DFT results

| compound | space group | functional | result |
|---|---|---|---|
| GeNbS3 | Pnma | r²SCAN+rVV10 | shortest Ge–S distance 2.37 Å; shortest Nb–S distance 2.43 Å |
| intermetallic La3Mg | P4/mmm, tetragonal | r2SCAN | shortest La–Mg distance 3.45 Å; first-neighbor distance r(La–La) 3.71 Å |
| intermetallic Ti9NbZn2 | P4/mmm, tetragonal | r2SCAN | first-neighbor distance r(Ti–Ti) 2.82 Å; shortest Ti–Zn distance 2.84 Å; shortest Ti–Nb distance 2.86 Å |
| sodium strontium osmium oxide Na3Sr2OsO6 | C2/m, monoclinic | r2SCAN | shortest Os–O distance 2.00 Å; shortest Na–O distance 2.31 Å; shortest Sr–O distance 2.46 Å |
| Pt2HfGa | Fm-3m | r2SCAN | shortest Pt–Ga distance 2.78 Å; shortest Pt–Hf distance 2.78 Å |
| neptunium phosphide Np3P4 | I-43d, cubic | r2SCAN | shortest Np–P distance 2.84 Å |
| actinium magnesium tantalum oxide Ac3Mg2TaO9 | P-3m1, trigonal | r2SCAN | shortest Ta–O distance 1.97 Å; shortest Mg–O distance 2.02 Å; shortest Ac–O distance 2.62 Å |
| bismuth gold sulfide BiAuS2 | P1, triclinic | r²SCAN+rVV10 | shortest Au–S distance 2.30 Å; shortest Bi–S distance 2.58 Å |
| cesium plutonium chloride Cs3Pu4Cl12 | Im-3, cubic | r²SCAN+U | shortest Pu–Cl distance 2.83 Å; shortest Cs–Cl distance 3.61 Å |
| intermetallic Sc5GaSn3 | P63/mcm, hexagonal | r2SCAN | shortest Sc–Ga distance 2.73 Å; shortest Sc–Sn distance 2.96 Å; first-neighbor distance r(Sc–Sc) 3.05 Å |
| W4Rh5Cu | Pmmm | r2SCAN | first-neighbor distance r(Rh–Rh) 2.65 Å; shortest W–Cu distance 2.65 Å; shortest W–Rh distance 2.70 Å |
| yttrium zinc selenide Y5Zn2Se2 | Cmce, orthorhombic | r2SCAN | first-neighbor distance r(Zn–Zn) 2.68 Å; shortest Y–Se distance 2.98 Å; shortest Y–Zn distance 2.98 Å |